| Formula | Space group | Case | Functional | Result | experiment |
|---|---|---|---|---|---|
| Ba₂GeTe₂Se₂ | P2₁/m | p-type conduction | HSE06 + SOC | Seebeck coefficient at 600 K (doping 1e+18 per cm³) 512 μV/K; Seebeck coefficient at 600 K (doping 1e+19 per cm³) 317 μV/K; Seebeck coefficient at 600 K (doping 1e+20 per cm³) 144 μV/K; Seebeck coefficient at 600 K (doping 1e+21 per cm³) 41 μV/K | - |
| lecontite (NH₄NaSO₄·2H₂O) | - | - | r²SCAN+rVV10 shifted to the HSE06 gap | refractive index at 589 nm (along a) 1.47; refractive index at 589 nm (along b) 1.50; refractive index at 589 nm (along c) 1.49 | refractive index 1.453 (lecontite, at 589 nm, greatest principal value) |
| Al3PSb2 | P3m1 | +1.6% uniaxial strain along [0001] | r²SCAN | volume 26.6 Å³ per atom | - |
| Na3FeF6 | P21/c | - | r²SCAN+U | hole mass (along b) 15 m_e | - |